Calculated properties

Q: What does SevenNet-0 (machine-learned potential) give for In3GaP4 (P3m1)?
A: The unit cell volume is 399.6 Å³, the number of formula units Z is 2 and the volume per atom is 24.97 Å³.